Computed values

SrReCl6 (space group R-3) by r2SCAN+rVV10 => NN Re–Cl separation 2.36 angstrom, NN Sr–Cl separation 2.92 angstrom